Computed values

When CrTiTaO6 (No. 102) (gap: HSE06, wavelength: 193, thickness: 500) is calculated with an independent-particle absorption spectrum (r2SCAN, shifted to HSE06's gap), the calculated energy of the absorption threshold above the fundamental gap is 0.23 eV, the 193 nm refractive index is 2.41 and the birefringence at 193 nm is 0.218.
We ran an independent-particle absorption spectrum (r2SCAN+rVV10, shifted to HSE06's gap) on Zn3Si4H4Br6 (P-3m1) and found that its calculated energy of the absorption threshold above the fundamental gap is 1.13 eV, its birefringence at 589 nm is 0.339 and its 589 nm refractive index is 2.27.